Simulation summary

When Pt2HfSi [Cmcm, no. 63] (compare: mixture) is calculated with BEEF-vdW, the formation energy in BEEF-vdW is -0.973 eV per atom, the spread of the formation energy over BEEF-vdW's ensemble is 0.156 eV per atom, the spread of the energy above the mixture of its competing phases is 32 meV per atom and the share of the ensemble in which it lies below the mixture of its competing phases is 20 %.